Computed values

| Formula | Space group | Functional | Result | lab value |
|---|---|---|---|---|
| CuMoO4 | P-1 | r2SCAN | B_static 57 GPa; constant-pressure heat capacity at 300 K 112.8 J/(mol K); mass-specific heat capacity at 300 K 0.504 J/g·K | bulk modulus = 67 GPa (α, powder, second-order Birch-Murnaghan fit, B0' fixed at 4, high-pressure XRD) |
| NiSnF6 | R-3 | r2SCAN+U | B_static 26 GPa; K(T = 0 K) 23 GPa; K(T = 300 K) 20 GPa; constant-pressure heat capacity at 300 K 167.2 J/(mol K); mass-specific heat capacity at 300 K 0.575 J/g·K | - |
| orthorhombic SiSe2 | - | r2SCAN+rVV10 | B_static 12 GPa; K(T = 0 K) 12 GPa; K(T = 300 K) 9.3 GPa; constant-pressure heat capacity at 300 K 67.5 J/(mol K); mass-specific heat capacity at 300 K 0.363 J/g·K | - |
| galena (PbS) | Fm-3m | r2SCAN+rVV10 | B_static 61 GPa; K(T = 0 K) 60 GPa; K(T = 300 K) 56 GPa; constant-pressure heat capacity at 300 K 50.8 J/(mol K); mass-specific heat capacity at 300 K 0.212 J/g·K | bulk modulus = 52.88 GPa (galena, 298 K), heat capacity = 11.83 cal/(mol K) (298 K) |